Computed values

## MgSc2Nb3N6 (space group C2/m)
DFT-r2SCAN results
L* (CIELAB colour): 77
redness (a*): 6
CIELAB b*: 11
C* value in CIELAB color space: 12

## Nb2CSe2 (space group R-3m)
r2SCAN+rVV10 results
L* (CIELAB colour): 67
redness (a*): 4
CIELAB b*: -4
C* value in CIELAB color space: 6

## VNiGa2 (space group P4/mmm)
DFT-r2SCAN results
L* (CIELAB colour): 81
redness (a*): -2
CIELAB b*: 8
C* value in CIELAB color space: 9

## TiIrSn (space group Pnma)
DFT-r2SCAN results
L* (CIELAB colour): 78
redness (a*): -1
CIELAB b*: 2
C* value in CIELAB color space: 2

## ScMnGa (space group Imma)
DFT-r2SCAN results
L* (CIELAB colour): 75
redness (a*): 4
CIELAB b*: 4
C* value in CIELAB color space: 5

## La2PdPt4Ga3 (space group P-4m2)
DFT-r2SCAN results
L* (CIELAB colour): 76
redness (a*): 6
CIELAB b*: 3
C* value in CIELAB color space: 7

## MgIrPdZn (space group Pmmm)
DFT-r2SCAN results
L* (CIELAB colour): 81
redness (a*): 0.00
CIELAB b*: 1
C* value in CIELAB color space: 1

## ScPtGe (space group P63mc)
DFT-r2SCAN results
L* (CIELAB colour): 73
redness (a*): -3
CIELAB b*: -2
C* value in CIELAB color space: 4

## Ca2SnBi5 (space group Cmmm)
r2SCAN+rVV10 results
L* (CIELAB colour): 90
redness (a*): 2
CIELAB b*: 4
C* value in CIELAB color space: 5

## W2Cr (space group Cmcm)
DFT-r2SCAN results
L* (CIELAB colour): 80
redness (a*): 0.00
CIELAB b*: 0.00
C* value in CIELAB color space: 0.00

## Au3InGaSb (space group P21/m)
DFT-r2SCAN results
L* (CIELAB colour): 90
redness (a*): 0.00
CIELAB b*: 2
C* value in CIELAB color space: 2

## PrNiGe2 (space group Cmcm)
DFT-r2SCAN results
L* (CIELAB colour): 74
redness (a*): 1
CIELAB b*: 0.00
C* value in CIELAB color space: 1

## Nb5W4Al (space group P4/mmm)
DFT-r2SCAN results
L* (CIELAB colour): 82
redness (a*): 1
CIELAB b*: 3
C* value in CIELAB color space: 3

## Sc5Mg2Rh2Pd (space group P4/mbm)
DFT-r2SCAN results
L* (CIELAB colour): 77
redness (a*): 4
CIELAB b*: 4
C* value in CIELAB color space: 6

## Mg8RhSn2 (space group Immm)
DFT-r2SCAN results
L* (CIELAB colour): 85
redness (a*): -2
CIELAB b*: 0.00
C* value in CIELAB color space: 3

## RbCuPtSe3 (space group P21/m)
r2SCAN+rVV10 results
L* (CIELAB colour): 66
redness (a*): 6
CIELAB b*: 9
C* value in CIELAB color space: 11